DFT results

AgAl3Te5 (space group Cc) / r²SCAN / conventional cell volume: 1138 Å³ / number of atoms in the cell: 36 / volume per atom: 31.62 Å³
BaSb$_{2}$Al$_{2}$O$_{7}$ (space group R32, No. 155) / GGA-PBEsol / cell volume V (hexagonal axes): 614.7 Å³ / number of atoms in the cell: 36